Simulation summary

According to r²SCAN+rVV10, Cl₃Sc₂Se₃Y in #59 has a holes' distance to the next band at their edge of 0.44 eV, an electrons' least distance to the next band, among the states near their edge of 0.00 eV, a holes' least distance to the next band, among the states near their edge of 0.22 eV, a distance from the electrons' edge to the other spin's of 0.00 eV, a distance from the holes' edge to the other spin's of 0.00 eV and a mean hole mass within the layers of 0.43 mₑ.
At the r²SCAN+rVV10 level, AlO₄V in #155 shows a holes' distance to the next band at their edge of 0.08 eV, an electrons' least distance to the next band, among the states near their edge of 0.00 eV and a holes' least distance to the next band, among the states near their edge of 0.00 eV.